Computed values

The point defect $\mathrm{Fe_{Mg}}$ in orthorhombic barium magnesium tetrafluoride (space group Cmc2$_{1}$) (at the chemical potential limit most favorable to the defect) was studied in r2SCAN with HSE06 band edges, where its formation energy with Fermi level at valence band top (charge -3) equals 25.18 eV.
The point defect $\mathrm{Ho_{Al}}$ in β-aluminium trifluoride (position 8d, fractional coordinates 0.25, 0.25, 0, growth limit with the lowest E$_{form}$ for this defect) was studied in r2SCAN with HSE06 band edges, where its formation energy with Fermi level at valence band top (charge -1) equals 12.31 eV and its formation energy with Fermi level at valence band top (charge -2) equals 22.39 eV.
The point defect $\mathrm{Er_{Bi}}$ in monoclinic Bi$_{2}$WO$_{4}$(TeO$_{3}$)$_{2}$ (space group C2/c) (at the chemical potential limit most favorable to the defect) was studied in r2SCAN+rVV10 with HSE06 band edges, where its formation energy with Fermi level at valence band top (charge +2) equals 0.19 eV, its formation energy with Fermi level at valence band top (charge +1) equals 0.02 eV and its formation energy with Fermi level at valence band top (charge 0) equals 0.33 eV.
The point defect $\mathrm{Y_{Cu}}$ in orthorhombic YCuS$_{2}$ (space group Pnma) (at the chemical potential limit most favorable to the defect) was studied in r2SCAN with HSE06 band edges, where its formation energy with Fermi level at valence band top (charge +2) equals 0.37 eV, its formation energy with Fermi level at valence band top (charge 0) equals 4.73 eV, its formation energy with Fermi level at valence band top (charge -1) equals 7.26 eV and its formation energy with Fermi level at valence band top (charge -2) equals 10.21 eV.